First-principles data

formula & symmetry & theory & enthalpy of formation [eV/atom] \\
\hline
K3Sc2NpS6 & C2/m & DFT (r2SCAN) & -2.00 \\
rhombohedral KRhF6 (potassium rhodium fluoride) & R-3m & DFT (r2SCAN) & -2.06 \\